{"formula": "Rb3MnF7", "sg": "P4/mbm", "xc": "r2SCAN+U", "me*[001] [m₀]": 10}